Calculated properties

Calculations on Sc2Zr3S9 (scandium zirconium sulfide) (#12) with r2SCAN yield a formation energy from the elements of -1.93 eV/atom. Calculations on MoNb4N5 (molybdenum niobium nitride) (#187) with r2SCAN yield a formation energy from the elements of -1.14 eV/atom. With r2SCAN, we obtain for intermetallic Lu5Ga3 (#193) a formation energy from the elements of -0.55 eV/atom. Calculations on intermetallic Sc2AuAl (#38) with r2SCAN yield a formation energy from the elements of -0.66 eV/atom. Calculations on SrPa2O6 (strontium protactinium oxide) (#139) with r2SCAN yield a formation energy from the elements of -3.82 eV/atom. Calculations on intermetallic La3NiPt2Zn3 (#189) with r2SCAN yield a formation energy from the elements of -0.77 eV/atom. With r2SCAN+rVV10, we obtain for CaIn2Te4 (calcium indium telluride) (#97) a formation energy from the elements of -0.79 eV/atom. Calculations on intermetallic Zr8Fe3Pt (#21) with PBEsol yield a formation energy from the elements of -0.32 eV/atom.